First-principles data

compound, symmetry, method, result
Ca3YHf2As6, C2/m, r²SCAN, cell volume (Z = 2) 569.2 Å³
Ga3AsSb2, I-4m2, PBEsol+D3(BJ), cell volume 314.6 Å³; number of formula units Z 2
LaGdNi4Ga2, P-6m2, r²SCAN, cell volume (Z = 1) 139.5 Å³; volume per atom 17.43 Å³
Rh8In, I4/mmm, r²SCAN, cell volume 259.4 Å³; number of formula units Z 2
Al, P6/mmm, SevenNet-0 (machine-learned potential), cell volume 50.91 Å³; number of atoms in the cell 3
NaAgF2, P2_1/m, LDA, cell volume (8 atoms) 99.47 Å³
Cu7Sn, Fm-3m, rVV10, cell volume (Z = 4) 434.4 Å³
ZrCd3, Pm-3m, PBE, cell volume (Z = 1) 86.40 Å³
Sn2GeSiO8, P-4m2, PBEsol, cell volume (12 atoms) 281.7 Å³; volume per atom 23.48 Å³
Mn2AuC, C2/m, PBEsol, cell volume 92.76 Å³; number of atoms in the cell 8; volume per atom 11.59 Å³
PbSc2Br4Cl4, C2/m, rev-vdW-DF2, cell volume 653.4 Å³; number of atoms in the cell 22
Ag16Cu8P7NS32, I-4, r2SCANh, cell volume (Z = 2) 2522 Å³; volume per atom 19.70 Å³